Ca₇Tl₂PbN₂ (Cmmm, orthorhombic) by r2SCAN meta-GGA => avg. Bader vol. (Ca) 15.1 Å³, avg. Bader vol. (Tl) 46.5 Å³, avg. Bader vol. (Pb) 53.8 Å³, avg. Bader vol. (N) 20.6 Å³
C$_{10}$H$_{14}$ClN$_{3}$O$_{2}$ (No. 9) by r²SCAN+rVV10 => avg. Bader vol. (C) 9.7 Å³, avg. Bader vol. (H) 4.5 Å³, avg. Bader vol. (O) 19.3 Å³, avg. Bader vol. (N) 13.4 Å³, avg. Bader vol. (Cl) 33.8 Å³
Fr$_{2}$CaAt$_{4}$ (No. 139) by r²SCAN+rVV10 => avg. Bader vol. (Fr) 48.8 Å³, avg. Bader vol. (Ca) 14.5 Å³, avg. Bader vol. (At) 62.0 Å³
Rb$_{5}$NbS$_{4}$Cl$_{2}$ (No. 38) by r²SCAN+rVV10 => avg. Bader vol. (Rb) 28.7 Å³, avg. Bader vol. (Nb) 14.5 Å³, avg. Bader vol. (S) 38.7 Å³, avg. Bader vol. (Cl) 37.9 Å³